Simulation summary

formula	space group	case	functional	result	experiment
KLiHfF6	#163	-	r2SCAN	molar heat capacity at constant volume at 50 K 54.0 J/(mol K); molar heat capacity at constant volume at 100 K 107.1 J/(mol K); molar heat capacity at constant volume at 200 K 165.6 J/(mol K); molar heat capacity at constant volume at 298 K 191.7 J/(mol K); molar heat capacity at constant volume at 600 K 215.1 J/(mol K); molar heat capacity at constant volume at 1000 K 221.4 J/(mol K)	-
Zr2BeGeTe	#187	element: Ge	r2SCAN+rVV10, harmonic, at constant volume	constant-volume heat capacity at 298 K (r2SCAN, harmonic approximation) 109.0 J/(mol K)	-
Cs3RbMn2Br9	#164	-	r2SCAN+U+rVV10	formation energy relative to the convex hull 55 meV per atom; DOS at the Fermi level 0.17 per eV per atom; band-structure Sommerfeld coefficient γ_band 5.9 mJ/(mol K²); density ρ 4.06 g/cm^3	-
Sr3Bi2	R-3	-	r2SCAN+rVV10	S_vib at 50 K 51.5 J/(mol K); S_vib at 100 K 117.5 J/(mol K); S_vib at 200 K 198.0 J/(mol K); S_vib at 298 K 246.5 J/(mol K); S_vib at 600 K 333.0 J/(mol K); S_vib at 1000 K 396.5 J/(mol K)	-
BaNb4O6	#123	-	r2SCAN	specific heat c at T = 300 K 0.373 kJ/(kg K); Cel 2 J/(mol K)	-
C14 TaCr2	-	-	r2SCAN	formation energy relative to the convex hull 72 meV per atom; cohesion energy 4.91 eV per atom; DOS at the Fermi level 0.76 per eV per atom; band-structure Sommerfeld coefficient γ_band 5.40 mJ/(mol K²); density ρ 11.53 g/cm^3; E_form (SOC) 0.064 eV per atom	density = 11.2 g/cm³ (C14); TaCr2 (phase not stated): formation enthalpy = -6.45 kcal/mol (298 K)
sodium metagallate (NaGaO2)	#166	-	r2SCAN	molar heat capacity at constant volume at 50 K 6.4 J/(mol K); molar heat capacity at constant volume at 100 K 28.0 J/(mol K); molar heat capacity at constant volume at 200 K 62.4 J/(mol K); molar heat capacity at constant volume at 298 K 78.8 J/(mol K); molar heat capacity at constant volume at 600 K 93.6 J/(mol K); molar heat capacity at constant volume at 1000 K 97.6 J/(mol K)	-
YPdB4	I4/mmm	-	r2SCAN	formation energy relative to the convex hull 34 meV per atom; cohesion energy 6.07 eV per atom; DOS at the Fermi level 0.22 per eV per atom; band-structure Sommerfeld coefficient γ_band 3.06 mJ/(mol K²); density ρ 6.00 g/cm^3	-
CsMnP2Se7	#5	-	r2SCAN+rVV10	formation energy relative to the convex hull 32 meV per atom; cohesion energy 3.26 eV per atom; DOS at the Fermi level 0.19 per eV per atom; band-structure Sommerfeld coefficient γ_band 4.8 mJ/(mol K²); density ρ 4.24 g/cm^3	-
ScRh3P2	#12	-	r2SCAN	formation energy relative to the convex hull 46 meV per atom; cohesion energy 5.59 eV per atom; DOS at the Fermi level 0.28 per eV per atom; band-structure Sommerfeld coefficient γ_band 4.02 mJ/(mol K²); density ρ 7.84 g/cm^3	-
Pd4Cu2Zn	P1	-	r2SCAN	formation energy relative to the convex hull 82 meV per atom; cohesion energy 3.87 eV per atom; DOS at the Fermi level 0.37 per eV per atom; band-structure Sommerfeld coefficient γ_band 6.09 mJ/(mol K²); density ρ 10.56 g/cm^3	-
Sc3Rh2Ir	P-3m1	-	r2SCAN	formation energy relative to the convex hull 1 meV per atom; cohesion energy 6.11 eV per atom; DOS at the Fermi level 0.29 per eV per atom; band-structure Sommerfeld coefficient γ_band 4.02 mJ/(mol K²); density ρ 8.91 g/cm^3; E_form (SOC) -1.090 eV per atom	-